Simulation summary

Calculations on MoMgTe2Cl2 (P3m1, No. 156) with DFT-r2SCAN (remark: or more) yield a largest principal value of the conduction-band effective mass tensor of 50 m0 and an effective hole mass m_h* along the direction of largest mass of 50 m0.
Calculations on LuBiS2I2 (Pmmn) with r2SCAN+D4 (remark: or more) yield a largest principal value of the conduction-band effective mass tensor of 50 m0 and an effective hole mass m_h* along the direction of largest mass of 50 m0.
With a calculation of effective masses (r2SCAN on HSE06+D3's structure, without spin-orbit coupling), we obtain for α-ZrNI (Pmmn, No. 59) (remark: or more) a largest principal value of the conduction-band effective mass tensor of 50 m0.
With DFT-r2SCAN, we obtain for TiLiON (Pmmn, No. 59) (remark: or more) a largest principal value of the conduction-band effective mass tensor of 50 m0 and an effective hole mass m_h* along the direction of largest mass of 50 m0.